Crystal, Space group, Method, Result
Ti₂Nb₃C, "P1̄, no. 2", r2SCAN, unit cell volume (Z = 2) 186.7 Å³; volume per atom 15.56 Å³
SrAu4Sb2, R-3m, r2SCAN, "unit cell volume (hexagonal axes, Z = 3) 496.9 Å³; volume per atom 23.66 Å³"
Mg₃LuSc₂N₃O₃, "C2/m, no. 12", PBEsol, unit cell volume 261.4 Å³; number of formula units Z 2
lautite (CuAsS), -, revPBE+D3(BJ), unit cell volume (Z = 4) 224.1 Å³; volume per atom 18.68 Å³
CoAl₆, "Immm, no. 71", PET-OMat-S (machine-learned potential), unit cell volume (Z = 2) 209.1 Å³
Ti₄Bi₂Sb₅As, "Amm2, no. 38", HSEsol, unit cell volume 495.9 Å³; number of formula units Z 2
Pt₂Pd, "I4/mmm, no. 139", SCAN+rVV10, unit cell volume (6 atoms) 87.91 Å³
Hf₆ZrTiP₂, "P4/mmm, no. 123", r2SCAN, unit cell volume (10 atoms) 223.8 Å³; volume per atom 22.38 Å³
AlRh₅V₆O₂₄, "C2/m, no. 12", LDA, unit cell volume (Z = 2) 817.9 Å³
CaCdZn₂O₄, "I4̄2m, no. 121", r2SCAN, unit cell volume (16 atoms) 225.8 Å³; volume per atom 14.11 Å³
titanium phosphide (TiP), "Fm3̄m, no. 225", PBEsol, unit cell volume (8 atoms) 119.8 Å³
Cd₂PuO₅, "Cmcm, no. 63", r2SCAN+U, unit cell volume (32 atoms) 505.6 Å³
SrCa₂CdF₈, "Pmmm, no. 47", r2SCAN, unit cell volume 168.0 Å³; number of formula units Z 1
2H-CuAlO2, P63/mmc, PBEsol, unit cell volume 79.24 Å³; number of atoms in the cell 8; volume per atom 9.905 Å³
CuW, "P4/mmm, no. 123", LDA, unit cell volume 26.41 Å³; number of atoms in the cell 2; volume per atom 13.20 Å³
CuAu-I ordered InGaAs2, P-4m2, revTPSS, unit cell volume 102.5 Å³; number of formula units Z 1